B3LYP predicts that A15 Ti₃Ir has a spin magnetic moment of Ti of 0.37 Bohr magnetons.
LDA predicts that hexagonal pentatitanium trisilicide (P6₃/mcm) has a spin magnetic moment of Ti of 0.00 Bohr magnetons.